Calculated properties

ZnNiO2 (#47) was studied in AM05, where its net magnetic moment equals 0.00 μB per formula unit.

Fe2CoNi (#225) was studied in DFT (r2SCAN), where its net magnetic moment equals 8.8 μB per formula unit.

Within DFT (r2SCAN), CoAsP2 (#71) is found to have a net magnetic moment of 0.00 μB per formula unit.

laitakarite (Bi4Se3) was studied in r²SCAN+D4, where its net magnetic moment equals 0.00 μB per formula unit.

Within r²SCAN+rVV10, ZrO(C2O4) (#129) is found to have a net magnetic moment of 0.00 μB per formula unit.

Within DFT (r2SCAN), Rb2Ag4Mn2O5 (P21/c) is found to have a net magnetic moment of 0.00 μB per formula unit.

SrZnGe (P-6m2) was studied in DFT (r2SCAN), where its net magnetic moment equals 0.00 μB per formula unit.

Within r²SCAN+rVV10, MnTaTe2 (#64) is found to have a net magnetic moment of 0.00 μB per formula unit.

Rh2WO6 (#150) was studied in r²SCANh, where its net magnetic moment equals 0.00 μB per formula unit.

Al6VCrMn8 (I4/mmm) was studied in DFT (r2SCAN) (remark: doubtful; another spin order may be lower), where its net magnetic moment equals 21.76 μB per formula unit.

Within revTPSS, Zr5Sb4 (#193) is found to have a net magnetic moment of 0.00 μB per formula unit.

Within mBEEF, Mn2Rh5Cu (#139) (remark: not the ground state) is found to have a net magnetic moment of 0.88 μB per formula unit.

CaTiO3 (#57) was studied in r²SCANh, where its net magnetic moment equals 0.00 μB per formula unit.

Within DFT-PBEsol, MnFeCo6Si8 (#146) (remark: another spin order may be lower) is found to have a net magnetic moment of 1.90 μB per formula unit.

Li2Ag2SiTe4 (#121) was studied in DFT (r2SCAN), where its net magnetic moment equals 0.00 μB per formula unit.

DyCuOSe (#129) was studied in hybrid DFT (HSE06) (remark: not the ground state), where its net magnetic moment equals 5.0 μB per formula unit.